r²SCAN with HSE06 band edges gives the Se_{As} defect in Na₃AsS₃ (sodium thioarsenite) (space group P2₁3, cubic) (in the growth that favours it most) (remark: further charges may be stable) a defect formation enthalpy with the Fermi energy at midgap of 0.76 eV.

r2SCAN predicts that LaYPdAu (space group Amm2, orthorhombic) has an incompressibility of 79 GPa.

r2SCAN gives Ta₃AlB₄ (space group Pmmm, orthorhombic) an Im ε_inter at ħω = 0.5 eV of 50, an Im ε_inter at ħω = 0.75 eV of 39, an Im ε_inter at ħω = 1 eV of 28, an Im ε_inter at ħω = 1.25 eV of 20, an Im ε_inter at ħω = 1.5 eV of 16 and an Im ε_inter at ħω = 2 eV of 24.

r2SCAN gives MgZn₂BeO₄ (space group I4̄2m, tetragonal) (remark: signs depend on the cell's orientation) a NLO coefficient d14 of 2.16 pm/V.

r2SCAN predicts that Ca4SiP4 (space group P42/nmc) has an effective mass of electrons in the (001) plane of 0.50 mₑ and an electron effective mass along [001] of 1.7 mₑ.

r2SCAN predicts that ThOs₂P₂ (101) (space group P4/nmm, tetragonal) has an electron work function of 3.37 eV.

r²SCAN+rVV10, corrected for spin-orbit coupling gives 6H-Ba₃ZnSb₂O₉ a ΔEf of -2.40 eV per atom.

r2SCAN gives hexagonal yttrium trihydride (space group P6₃cm, hexagonal) a ΔEf of -0.71 eV per atom. Experiment gives YH3 (hexagonal, P-3c1) a formation enthalpy of -265.7 kJ/mol (298 K).